Within MACE-MPA-0 (machine-learned potential), Ta6CuC3S6 (C2/m) is found to have a heat of formation of -0.88 eV/atom. Ca4Pt2N (I4/mmm) was studied in r2SCAN, where its dip position in the reflection spectrum equals 420 nm and its minimum reflectance of the dip equals 32 %. Within r2SCAN, RuAl4 (Cm) is found to have a product of resistivity and electron mean free path along the least favourable axis of 30.8 ×10⁻¹⁶ Ω m². Within r2SCAN+U, BaY2CoO5 (Pnma) is found to have a magnetic moment of 0.00 μ_B/atom. Within r2SCAN, Ba4BiSn3O12 (Im-3m) is found to have a ηQ(Sn) of 0.00. LaI2Cl (Cmcm) was studied in r2SCAN+rVV10, where its calculated min. direct gap equals 2.86 eV. Within r2SCAN, LaPtGeO (P4/nmm) is found to have a heat of formation of -2.04 eV/atom. Sc4AuCuAgCd (R3m) (1/1 superlattice) was studied in HSE06, where its calculated energy band gap equals 0.00 eV. Within r2SCAN+U, magnesioferrite (MgFe2O4) is found to have a high-frequency edge of the phonon DOS of 671 cm^-1, an average phonon frequency ⟨ω⟩ of 371 cm^-1, a Debye temperature from the mean phonon frequency of 712 K, a largest phonon DOS gap of 7 cm^-1, a ZPE of 69.0 meV per atom and a cv at 298 K of 0.662 J/(g K). Within r2SCAN+U, Li3Cu4CrO8 (C2/m) is found to have a Fermi-level density of states of 0.21 per eV per atom. Within r2SCAN, BaPuO4 (Pbcm) is found to have an effective mass of electrons of 5.70 m_0. Within r2SCAN+rVV10, Ti3VTe8 (R-3m) is found to have a number of electrons in occupied 3d states per Ti atom of 2.8, an occupied Ti 3d band centre relative to EF of -2.28 eV, a number of electrons in occupied 3d states per V atom of 3.8, an occupied V 3d band centre relative to EF of -1.59 eV, a number of electrons in occupied 5s states per Te atom of 1.8 and an occupied Te 5s band centre relative to EF of -11.06 eV. Within r2SCAN, BaGa2H2 (P-3m1) is found to have a bulk modulus K of 46 GPa. VCr3 (Cmcm) was studied in r2SCAN, where its magnetic moment equals 0.14 μ_B/atom. Within r2SCAN, ScZr3Ru4 (Pmm2) is found to have a calculated energy band gap of 0.00 eV. SrNiOsO6 (P312) was studied in r2SCAN+U, where its distance between the nearest osmium and oxygen atoms equals 1.85 Å, its distance between the nearest nickel and oxygen atoms equals 2.02 Å and its distance between the nearest strontium and oxygen atoms equals 2.53 Å.